Simulation summary

GAM run on Li4CaP2 [#166] (remark: doubtful: it includes the strain energy of another functional's geometry) finished: formation energy = -0.4 eV per atom
r2SCAN+rVV10 run on Rb4Th2(P2Se6)3 [#2] finished: formation energy = -0.9 eV per atom
r2SCAN0 run on ZrGeO4 [I41/a] finished: formation energy = -2.9 eV per atom
r2SCAN meta-GGA run on Sr4Nb2O9 [C2/c] finished: formation energy = -3.2 eV per atom
SevenNet-0 (machine-learned potential) run on PbHfO3 [#8] finished: formation energy = -2.6 eV per atom
r2SCAN meta-GGA run on As2Se5 [#43] finished: formation energy = -0.1 eV per atom
r2SCAN+rVV10 run on CsRb2AsBr6 [#14] finished: formation energy = -1.4 eV per atom
RPA@r2SCAN run on CaCu2S2 [#164] finished: formation energy = -1.2 eV per atom
r2SCAN meta-GGA run on La4PdZn [F-43m] finished: formation energy = -0.4 eV per atom
r2SCAN+D3(BJ) run on LiHg2AlSe4 [I-4] finished: formation energy = -0.7 eV per atom
r2SCAN+rVV10 run on Rb2NaCu2Cl6 [#12] finished: formation energy = -1.5 eV per atom
r2SCAN meta-GGA run on HfZn [#129] finished: formation energy = -0.2 eV per atom